| Crystal | Space group | Functional | Remark | Result |
|---|---|---|---|---|
| Sr3(AsO4)2 | R-3m | PBE | - | total spin moment 0.00 μB/formula unit |
| As2O3Te2Cl8 | P-43m, no. 215 | r²SCAN+D4 | - | total magnetic moment 0.00 μB per formula unit |
| Ac2Cu2In | P4/mbm, no. 127 | r²SCAN | - | total magnetic moment 0.00 μB/formula unit |
| RhSbTe | Pca21, no. 29 | r²SCAN | - | magnetic moment per formula unit 0.00 μB |
| Ba2Sb | I4/mmm, no. 139 | r²SCAN | - | total spin moment per formula unit 0.00 μB |
| B2 ScAg | Pm-3m, no. 221 | PBE | - | total magnetic moment 0.00 μB/formula unit |
| Mn3CoSn4 | P4/mmm, no. 123 | rev-vdW-DF2+SOC | another spin order may be lower | total magnetic moment 9.58 μB per formula unit |
| Ti5V3O16 | P1, no. 1 | BEEF-vdW | another spin order may be lower | net moment per formula unit 3.00 μB |
| Cr2Ga3Si | Aem2 | r²SCAN | - | total spin moment 0.00 μB per formula unit |
| BiCd2BF4 | C2, no. 5 | HSE06 | - | total magnetic moment 0.00 μB/formula unit |
| VNbS2Se2 | P-3m1 | rev-vdW-DF2 | another spin order may be lower | magnetic moment per formula unit 0.55 μB |
| RbSmSe2 | R-3m, no. 166 | r²SCAN | other calculations of this phase find no net moment | magnetic moment 5.0 μB per formula unit |
| Nb3Cr3C | Fd-3m, no. 227 | r²SCAN | - | magnetic moment 0.00 μB per formula unit |
| hexagonal Mn5Si3 | - | BEEF-vdW | - | magnetic moment per formula unit 12.2 μB |
| CsHg2Br4 | P1, no. 1 | r²SCAN+rVV10 | - | total magnetic moment 0.00 μB/formula unit |
| Cu3Be7B2 | R3m, no. 160 | PBE | - | net magnetic moment 0.00 μB/formula unit |
| MoNi4 | I4/m, no. 87 | PBE | - | net moment 0.00 μB/formula unit |
| Ru6GaSn | P-6m2, no. 187 | PBEsol | another spin order may be lower | total magnetic moment 1.51 μB per formula unit |
| AuVO2 | R-3m | PBE+U | another spin order may be lower | total spin moment 1.08 μB/formula unit |
| KSrGeNbO6 | F-43m, no. 216 | r²SCAN | - | net moment 0.00 μB/formula unit |
| BaCdGeS4 | Ama2 | PBEsol | - | total magnetic moment 0.00 μB/formula unit |
| Co2In | P63/mmc, no. 194 | LAK | another spin order may be lower | total magnetic moment 3.50 μB/formula unit |
| CoNi2Pd | Cmmm | LDA | another spin order may be lower | magnetic moment per formula unit 3.39 μB |
| Ta3NbFe12 | Im-3m, no. 229 | OFR2 | another spin order may be lower | magnetic moment per formula unit 12.02 μB |